We ran r2SCAN+rVV10 with HSE06 band edges on a MoSTe/PtTeSe van der Waals heterostructure (remark: unreliable, as it has next to no gap) and found that its conduction band discontinuity ΔE_c (positive if higher in MoSTe) is 1.03 eV. We ran r2SCAN+rVV10 with HSE06 band edges on a WS2/MoTe2 van der Waals heterostructure and found that its conduction band discontinuity ΔE_c (positive if higher in WS2) is -0.062 eV. When MoSeTe on MgAl2S4 is calculated with r2SCAN+rVV10 with HSE06 band edges, the conduction band discontinuity ΔE_c (positive if higher in MoSeTe) is -0.454 eV. We ran r2SCAN+rVV10 with HSE06 band edges on MoSTe on MoSSe and found that its conduction band discontinuity ΔE_c (positive if higher in MoSTe) is 0.331 eV. We ran r2SCAN+rVV10 with HSE06 band edges on a GaS/MoTeS van der Waals heterostructure and found that its conduction band discontinuity ΔE_c (positive if higher in GaS) is 1.21 eV. When a PtSSe/PtTe2 van der Waals heterostructure is calculated with r2SCAN+rVV10 with HSE06 band edges, the conduction band discontinuity ΔE_c (positive if higher in PtSSe) is 0.0646 eV. When a TiNBr/SnS van der Waals heterostructure is calculated with r2SCAN+rVV10 with HSE06 band edges (remark: unreliable, as it has next to no gap), the conduction band discontinuity ΔE_c (positive if higher in TiNBr) is -1.615 eV. When a SnSe/SnS van der Waals heterostructure is calculated with r2SCAN+rVV10 with HSE06 band edges, the conduction band discontinuity ΔE_c (positive if higher in SnSe) is -0.202 eV. When a CdCl2/ZrSe3 van der Waals heterostructure is calculated with r2SCAN+rVV10 with HSE06 band edges, the conduction band discontinuity ΔE_c (positive if higher in CdCl2) is 1.02 eV. We ran r2SCAN+rVV10 with HSE06 band edges on antimonene on GaGeTe and found that its conduction band discontinuity ΔE_c (positive if higher in antimonene) is 0.340 eV. We ran r2SCAN+rVV10 with HSE06 band edges on a PtSSe/PtTeS van der Waals heterostructure and found that its conduction band discontinuity ΔE_c (positive if higher in PtSSe) is 1.14 eV. We ran r2SCAN+rVV10 with HSE06 band edges on a W0.75Mo0.25Se2/WSeS van der Waals heterostructure and found that its conduction band discontinuity ΔE_c (positive if higher in W0.75Mo0.25Se2) is 0.439 eV.